With rev-vdW-DF2, we obtain for SnZr2Se3Te2S [Cm] a conventional cell volume (Z = 2) of 493.8 Å³ and a volume per atom of 27.43 Å³.
Calculations on La4Mn2P2O5 [R-3m] with PBE yield a conventional cell volume (hexagonal axes, Z = 3) of 686.8 Å³.
With SCAN, we obtain for BaInGeH [P3m1] a conventional cell volume of 95.38 Å³, a number of formula units Z of 1 and a volume per atom of 23.85 Å³.
Calculations on Hf3ZrN4 [R-3m] with PET-OMat-S (machine-learned potential) yield a conventional cell volume (hexagonal axes, 24 atoms) of 282.6 Å³ and a volume per atom of 11.78 Å³.
With LAK, we obtain for zinc-blende AlP [F-43m] a conventional cell volume of 166.1 Å³ and a number of formula units Z of 4.
With r2SCAN, we obtain for SrIr2Si2 [I4/mmm] a conventional cell volume of 178.5 Å³ and a number of atoms in the cell of 10.
With PBEsol, we obtain for AlB3Sb2As2 [Cm] a conventional cell volume (16 atoms) of 286.1 Å³ and a volume per atom of 17.88 Å³.
Calculations on Bi2HfO4Br2 [I4/mmm] with r2SCANh yield a conventional cell volume (Z = 2) of 324.0 Å³.